DFT results

* MoRh2Cu (I4/mmm): HSE03 unit-cell volume (Z = 2) 107.9 Å³
* alpha-quartz SiO2 (P3221): BKS (force field) cell volume V 114.4 Å³, number of atoms in the cell 9
* Au14Y6Cs (P4/mmm, no. 123): DFT (r2SCAN) unit cell volume 482.6 Å³, number of formula units Z 1
* PbSi2CGe2 (Cm, no. 8): DFT-PBEsol (remark: doubtful: it relaxed to a cell whose proportions differ from the given one's by over 8%) unit cell volume 243.0 Å³, number of formula units Z 2
* BaAu2Ga2 (I4/mmm): PET-OMAD-S (machine-learned potential) cell volume 224.1 Å³, number of atoms in the cell 10, volume per atom 22.41 Å³
* Ta4AlTe4Se4 (F-43m): DFT (r2SCAN) unit cell volume (52 atoms) 1323 Å³, volume per atom 25.44 Å³
* InSn (P63/mmc): DFT (r2SCAN) unit cell volume 115.3 Å³, number of atoms in the cell 4
* Ga3InN4 (Pmm2, no. 25): DFT (LDA) unit cell volume 97.13 Å³, number of formula units Z 1
* AgV3Hf2 (R-3m, no. 166): DFT (r2SCAN) unit cell volume (hexagonal axes) 300.4 Å³, number of atoms in the cell 18, volume per atom 16.69 Å³
* Ti2ZrBa3O9 (Pmm2, no. 25): PET-OMat-S+D3(BJ) (machine-learned potential) unit-cell volume (15 atoms) 206.6 Å³
* Mn2HfNa2As2O2 (I4/mmm, no. 139): DFT (r2SCAN) conventional cell volume (18 atoms) 293.2 Å³, volume per atom 16.29 Å³
* Bi2Na3SbTe6 (C2/m, no. 12): DFT-PBEsol (remark: doubtful: it relaxed to a cell whose proportions differ from the given one's by over 8%) cell volume V (Z = 2) 759.8 Å³
* Cu2W (P6/mmm, no. 191): EAM (force field) unit-cell volume (Z = 1) 40.97 Å³
* Si4GeC2Sn (Cm): MACE-MPA-0 (machine-learned potential) unit cell volume 276.5 Å³, number of atoms in the cell 16
* Ge3As4O12 (P-43m, no. 215): DFT-PBE cell volume V 481.1 Å³, number of atoms in the cell 19
* BiRa2I (R-3m, no. 166): r2SCAN+rVV10 cell volume (hexagonal axes, Z = 3) 603.1 Å³, volume per atom 50.26 Å³
* Ni5Hf (Cmmm, no. 65): HSE12s unit cell volume 141.9 Å³, number of formula units Z 2
* V3ScO9 (C2/c, no. 15): r2SCAN+rVV10 unit cell volume (Z = 4) 832.5 Å³, volume per atom 16.01 Å³
* Ga6PAs2Sb3 (P1, no. 1): DFT (r2SCAN) cell volume V (Z = 1) 303.5 Å³
* AlGa5Ir6 (Immm, no. 71): DFT (r2SCAN) cell volume V (24 atoms) 330.7 Å³, volume per atom 13.78 Å³
* Zn4Cd3MgO8 (P3m1, no. 156): DFT-PBEsol conventional cell volume 214.4 Å³, number of formula units Z 1
* Y6WO12 (R-3): DFT (r2SCAN) unit-cell volume (hexagonal axes, 57 atoms) 771.0 Å³
* TaSnSe4 (C2/m, no. 12): rev-vdW-DF2 unit-cell volume (12 atoms) 298.1 Å³, volume per atom 24.85 Å³
* ZnO (P4_2/mnm, no. 136): revPBE cell volume V 105.0 Å³, number of atoms in the cell 8